Calculated properties

a film of La$_3$In on GaN (10$\bar{1}$0) was studied in r²SCAN with HSE06 band edges (remark: this method failed its lab check), where its E$_c$ − E$_F$ at the interface equals 0.58 eV and its E$_F$ − E$_v$ at the interface equals 2.58 eV. Ti3InN in C2/m was studied in r2SCAN, where its CIE L* equals 78, its a* value equals -1, its CIELAB b* (+ yellow, − blue) equals 4 and its CIELAB chroma C* equals 4. Bi$_4$GeS$_4$ in P$\bar{3}$m1 was studied in r²SCAN+D4, where its B$_0$ equals 34 GPa. The (310) facet of Y5AuTe4 in I4/m, no. 87 was studied in r²SCAN+rVV10, where its electron work function equals 3.24 eV. Ba$_2$Sc$_2$(B$_2$O$_5$)(BO$_3$)$_2$ in C2/c was studied in r2SCAN, where its nearest-neighbour B–O distance equals 1.35 angstrom, its nearest-neighbour Sc–O distance equals 2.06 angstrom and its nearest-neighbour Ba–O distance equals 2.71 angstrom. ordered Cd$_{0.25}$Zn$_{0.75}$Te in P$\bar{4}$m2 was studied in r2SCAN, where its lowest optical phonon frequency at Γ (imaginary shown as negative) equals 38.02 cm-1, its direction-averaged optical dielectric constant equals 7.797 and its directionally averaged long-wavelength refractive index equals 2.792. Within PBEsol, ordered Mg$_{0.5}$Zn$_{0.5}$Pd in Cmmm (remark: without LO-TO splitting) is found to have a highest Γ-point phonon frequency of 297 cm-1. monoclinic Cu$_2$SiS$_3$ was studied in HSE06, where its HSE06 lattice thermal conductivity in the a direction at 300 K from the phonon BTE equals 3.02 W m⁻¹ K⁻¹, its b-axis lattice thermal conductivity at 300 K (HSE06, phonon BTE) equals 2.47 W m⁻¹ K⁻¹, its κ$_L$ along c at 300 K (HSE06, phonon BTE) equals 3.06 W m⁻¹ K⁻¹, its κ-weighted median phonon MFP (HSE06, BTE, 300 K) equals 94.8 nm, its Tr(κ$_L$)/3 of the isotope-pure crystal at 300 K from the phonon Boltzmann equation with HSE06 equals 2.78 W m⁻¹ K⁻¹ and its proportion of heat-carrying phonon scattering due to 4-phonon interactions at 300 K (Peierls-Boltzmann equation, HSE06 hybrid functional) equals 14.8 %. In the lab, it shows a thermal conductivity of 1.2 W/(m K) (low-temperature allotrope, polycrystal, 298 K). BaAu$_2$O$_4$ in I4$_1$/a was studied in r2SCAN, where its S$_{11}$ + S$_{12}$ at 0 K equals 7.55 1/TPa, its elastic compliance constant s$_{13}$ at T = 0 K equals -2.72 1/TPa and its elastic compliance constant s$_{33}$ at T = 0 K equals 6.22 1/TPa. Within r²SCAN+rVV10, C7H4FeN3O2S2 in P-1 is found to have a m$_e$* (7° from [01$\bar{1}$]) of 21 m_0. Within PBEsol, ordered Mg$_{0.75}$Zn$_{0.25}$O in P$\bar{4}$3m (under an applied pressure of 4 GPa) is found to have a lowest optical phonon frequency at Γ (imaginary shown as negative) of 175.1 cm-1, a lattice thermal conductivity at 300 K, averaged over x, y and z of 38.54 W m⁻¹ K⁻¹ and a mean phonon thermal conductivity κ$_{ph}$ at 300 K, excluding phonon-isotope scattering of 41.77 W m⁻¹ K⁻¹. Pd6Cu5Ge in Cmmm was studied in r2SCAN, where its reflectance at 450 nm equals 52 %, its reflectance at 550 nm equals 60 %, its reflectance at 633 nm equals 64 % and its reflectance at 650 nm equals 65 %.